Calculated properties

Within r2SCAN, the (0 0 1) surface of Sm2Li2Ge3 [Cmcm] (terminated by LiGe over Sm2Ge) is found to have a γ_surf of 0.94 J/m2. The (10-10) surface of 211 MAX phase AlTa2C (8.0-Å-thick slab) was studied in PBEsol, where its γ_surf equals 3.24 J/m2. Within r2SCAN+rVV10, the (2 1 1) surface of ordered Mg0.75Hg0.25Se [P-43m] (remark: perhaps lowered by a distortion) is found to have a γ_surf of 0.69 J/m2. The (1 1 0) surface of AlCo2Mn2 [I4/mmm] was studied in r2SCAN, where its γ_surf equals 2.09 J/m2. The (2 2 -1) surface of C6H14N4 [C2/c] was studied in r2SCAN+rVV10, where its γ_surf equals 0.15 J/m2. The (1 0 0) surface of sulvanite-type TaCu3Se4 was studied in r2SCAN+rVV10, where its γ_surf equals 0.60 J/m2. Within PET-MAD-S 1.6 (machine-learned potential), the (110) surface of MgRh3In2 [P4/mmm] (6.7 Å film) is found to have a γ_surf of 1.53 J/m2. Within r2SCAN, the (1 0 1) surface of Ta4ScC4 [I4/m] (terminated by Ta over C and Ta) is found to have a γ_surf of 3.13 J/m2. The (1 1 1) surface of CuGe [P213] was studied in r2SCAN (remark: perhaps lowered by a distortion), where its γ_surf equals 0.21 J/m2. Within r2SCAN, the (0 0 1) surface of Th2Ge [I4/mcm] is found to have a γ_surf of 1.34 J/m2. The (0001) surface of Sn4Ti6Gd [R-3m] (terminated by Sn over 3 Ti) was studied in r2SCAN, where its γ_surf equals 1.35 J/m2. Within PET-OMat-S (machine-learned potential), the (11-20) surface of SmNaTe2 [R-3m] (9.0-Å-thick slab) is found to have a γ_surf of 0.46 J/m2. Within r2SCAN, the (1 1 1) surface of AgBaTe2 [P4/nmm] (remark: perhaps lowered by a distortion) is found to have a γ_surf of 0.38 J/m2. Within SevenNet-0 (machine-learned potential), the (100) surface of AgZn2GaO4 [I-42m] (12.0 Å film) is found to have a γ_surf of 1.02 J/m2. Within r2SCAN, the (1 1 0) surface of CoRh2Se6 [C2/m] (7.2-Å-thick slab) is found to have a γ_surf of 1.13 J/m2. The (0 2 1) surface of MoTi [Cmmm] was studied in r2SCAN, where its γ_surf equals 2.48 J/m2. The (0 1 0) surface of PtNiS2 [Pmna] (NSP calculation) was studied in r2SCAN, where its γ_surf equals 0.87 J/m2. Within r2SCAN, the (111) surface of HfGe [Fm-3m] (ending in half a plane of Hf over Ge) is found to have a γ_surf of 2.39 J/m2. Within HSE12s, the (10-10) surface of Ru5W [P-62m] (12.2-Å-thick slab) (remark: doubtful: it includes the strain energy of another functional's geometry) is found to have a γ_surf of 3.59 J/m2. The (2 2 1) surface of Fe3Ge [Pm-3m] was studied in r2SCAN, where its γ_surf equals 1.97 J/m2. The (110) surface of Ti2MnFe [Fm-3m] (ending in Ti2MnFe over Ti2MnFe) was studied in r2SCAN, where its γ_surf equals 1.94 J/m2. The (01-12) surface of α-B6O (terminated by B over 2 B) was studied in r2SCAN, where its γ_surf equals 2.85 J/m2. The (1 0 1) surface of GeS2 [I-42d] (terminated by half a layer of S over S and Ge) was studied in r2SCAN, where its γ_surf equals 0.56 J/m2. The (112) surface of UNiAs2 [P4/nmm] was studied in r2SCAN, where its γ_surf equals 1.21 J/m2.